Computed values

| formula | space group | method | remark | result |
|---|---|---|---|---|
| wurtzite ZnSe | #186 | SOGGA11 | - | unit-cell volume (4 atoms) 96.38 Å³ |
| Ga2ZnMg5 | #140 | DFT-r2SCAN | - | unit-cell volume 618.9 Å³; number of atoms in the cell 32; volume per atom 19.34 Å³ |
| CrN | #139 | PET-OMat-S (machine-learned potential) | - | unit-cell volume 35.18 Å³; number of atoms in the cell 4 |
| Pd3Mn | #123 | DFT-r2SCAN | - | unit-cell volume 59.12 Å³; number of atoms in the cell 4 |
| HfLu2O5 | #15 | r²SCAN+rVV10 | - | unit-cell volume (Z = 4) 429.8 Å³ |
| B2 PdCu | - | DFT-PBEsol | - | unit-cell volume 26.01 Å³; number of formula units Z 1 |
| B2 MoW | #221 | PET-OMat-S (machine-learned potential) | - | unit-cell volume 31.95 Å³; number of formula units Z 1 |
| Fe2AsP | #26 | DFT-r2SCAN | - | unit-cell volume 101.2 Å³; number of atoms in the cell 8 |
| chalcopyrite SnMgAs2 | - | DFT-PBE | - | unit-cell volume 457.3 Å³; number of formula units Z 4 |
| GaCa2Sb | #38 | DFT-PBEsol | - | unit-cell volume 216.2 Å³; number of formula units Z 2; volume per atom 27.03 Å³ |
| CeCoB4 | Cmmm | DFT-r2SCAN | - | unit-cell volume (24 atoms) 239.8 Å³ |
| AlRuN | #129 | DFT-PBE | - | unit-cell volume (Z = 2) 81.21 Å³ |
| NaCl-type SrS | - | PBEsol+D3(BJ) | - | unit-cell volume 205.0 Å³; number of atoms in the cell 8; volume per atom 25.63 Å³ |
| Ga5RhZr3 | #189 | DFT-PBEsol | - | unit-cell volume 151.6 Å³; number of atoms in the cell 9 |
| ScInAl2N4 | P2/m | MACE-MPA-0+D3(BJ) (machine-learned potential) | - | unit-cell volume (8 atoms) 80.84 Å³ |
| MgSnO3 | Pm-3m | PET-OMat-S (machine-learned potential) | - | unit-cell volume (Z = 1) 65.27 Å³; volume per atom 13.05 Å³ |
| FeNbHf2 | #129 | DFT-r2SCAN | - | unit-cell volume 143.2 Å³; number of atoms in the cell 8; volume per atom 17.90 Å³ |
| SiGe | #156 | DFT-PBEsol | - | unit-cell volume 169.9 Å³; number of formula units Z 4 |
| Cs4CaF5 | I4/m | DFT-r2SCAN | - | unit-cell volume (Z = 2) 579.2 Å³; volume per atom 28.96 Å³ |
| Pt2MoW | #47 | DFT-r2SCAN | - | unit-cell volume (4 atoms) 60.85 Å³ |
| NiW2Fe2 | #65 | DFT-PBEsol | - | unit-cell volume (20 atoms) 246.0 Å³ |
| SnCdO2 | #36 | DFT (LDA) | doubtful: it relaxed to a cell whose proportions differ from the given one's by over 8% | unit-cell volume 226.6 Å³; number of atoms in the cell 16 |
| Al2S3 | Imm2 | DFT-PBEsol | - | unit-cell volume (10 atoms) 212.9 Å³ |
| SnTe3 | #63 | BEEF-vdW | - | unit-cell volume (Z = 4) 548.2 Å³ |